DFT results

## YRu2Sb2 (I4/mmm)
PBEsol+DMFT results
computed energy gap: 0.00 eV

## orthorhombic C12H12NaO12Y (C222_1, #20)
r²SCAN + spin-orbit coupling results
magnitude of the valence-band spin splitting: 0.00 meV
conduction-band spin splitting: 0.00 meV